{"formula": "TiMn₃Co₈Si₄", "sg": "Pm3̄m", "xc": "r²SCAN", "unit cell volume [Å³]": 177.4, "number of atoms in the cell": 16}
{"formula": "fluorite-type LaH₂", "xc": "BEEF-vdW", "unit cell volume [Å³]": 183.6, "number of formula units Z": 4}
{"formula": "MgPt", "sg": "P2₁3", "xc": "GGA-PBE", "unit cell volume [Å³]": 131.9, "number of formula units Z": 4}
{"formula": "In₂GaTe₂Se", "sg": "Immm", "xc": "LDA", "cell volume [Å³]": 308.9, "number of formula units Z": 2, "volume per atom [Å³]": 25.74}